{"compound": "Ir₃Ge", "space_group": "I4/mcm, tetragonal", "method": "DFT (r2SCAN)", "K_0 [GPa]": 303}
{"compound": "ScMg₂Pt₉", "space_group": "P4/mmm, tetragonal", "method": "DFT (r2SCAN)", "K_0 [GPa]": 210}
{"compound": "Mg2NbPd2Au", "space_group": "I4/mmm", "method": "DFT (PBEsol)", "K_0 [GPa]": 129}
{"compound": "Mg₃ZnSeS₂Te", "space_group": "C2, monoclinic", "method": "PET-OMat-S (machine-learned potential)", "K_0 [GPa]": 48}